Simulation summary

Compound & Symmetry & Method & Result \\
\hline
Ag$_{3}$PTe$_{4}$ & P$\bar{4}$3m & MACE-MPA-0 (machine-learned potential) & unit cell volume 251.7 Å³; number of formula units Z 1; volume per atom 31.46 Å³ \\
CrB-type PtHf & - & MS2 & unit cell volume 145.3 Å³; number of formula units Z 4; volume per atom 18.16 Å³ \\
Rb$_{6}$OSe$_{2}$ & Fm$\bar{3}$m & HSE06+D3 & unit cell volume 1091 Å³; number of atoms in the cell 36 \\
SnAgBa & Imm2 & r2SCAN & unit cell volume (12 atoms) 361.9 Å³ \\